Simulation summary

Crystal & Space group & Functional & Shear modulus G [GPa] & Modulus of elasticity [GPa] & Poisson's ratio & Calculated density [g/cm3] & Inverse volume compressibility [GPa] & Universal anisotropy index A^U \\
\hline
La6Sn2ON & Fm-3m & r²SCAN+rVV10 & 42.3 & 107 & 0.27 & 7.05 & 77.0 & 0.10 \\
Y6C2NSe3 & C2/m & r2SCAN meta-GGA & 73.9 & 180 & 0.22 & 5.68 & 108 & 0.15 \\